Q: What does r2SCAN give for AuCrSe4 (P2/m, no. 10)?
A: The formation energy from the elements is -0.41 eV/atom.

Task: estimate the r2SCAN result for AgSe2 (Pa-3).
Answer: formation energy from the elements -0.09 eV/atom

Q: What does r2SCAN give for YAlH6 (R-3m, no. 166)?
A: The formation energy from the elements is -0.36 eV/atom.

Q: What does r2SCAN give for Li5Zn2P3 (P3m1, no. 156)?
A: The formation energy from the elements is -0.69 eV/atom.